First-principles data

* PbHg4SeTe4 (Imm2): DFT-HSE06 unit cell volume (20 atoms) 727.6 Å³
* Ge3Ir2Te3 (R-3): DFT-r2SCAN volume of the unit cell (hexagonal axes) 2192 Å³, number of atoms in the cell 96, volume per atom 22.83 Å³
* Pt4Ni (I4/mmm): DFT-r2SCAN volume of the conventional unit cell (Z = 2) 144.6 Å³
* KLi2As (Pmmn): rVV10 unit-cell volume (Z = 2) 187.5 Å³, volume per atom 23.44 Å³
* CdHfF6 (Fm-3m): DFT-r2SCAN unit cell volume (32 atoms) 597.4 Å³
* Rb2Mn2Pd3Br12 (P21/m): r2SCAN+U+rVV10 unit cell volume (38 atoms) 1186 Å³
* Mg2PtAuSnSb (R3m): DFT-PBEsol cell volume V (hexagonal axes, 18 atoms) 383.6 Å³
* GeSb2Te4 (R3m): HSE06+D3 volume of the conventional unit cell (hexagonal axes, Z = 3) 621.6 Å³
* BaSrZrTaO6 (F-43m): r2SCAN+D3(BJ)-ATM unit cell volume 556.3 Å³, number of formula units Z 4, volume per atom 13.91 Å³
* Al3As2Sb (P3m1): DFT-PBEsol volume of the conventional unit cell 149.9 Å³, number of formula units Z 1, volume per atom 24.98 Å³
* Ba2HgThS5 (Cmc2_1): r2SCAN+rVV10 cell volume V (36 atoms) 982.1 Å³
* WMoSe4 (P-6m2): rev-vdW-DF2 unit cell volume (6 atoms) 123.5 Å³, volume per atom 20.59 Å³
* Rb4BiBr3 (P3_121): r2SCAN+rVV10 conventional cell volume (24 atoms) 879.6 Å³
* K2CdZnF6 (Fm-3m): DFT-r2SCAN unit cell volume 597.2 Å³, number of formula units Z 4, volume per atom 14.93 Å³
* TiSSe (P3m1): PBE+D3(BJ) volume of the conventional unit cell (Z = 1) 57.96 Å³
* MoCoP (P21/m): DFT-r2SCAN conventional cell volume 215.5 Å³, number of atoms in the cell 18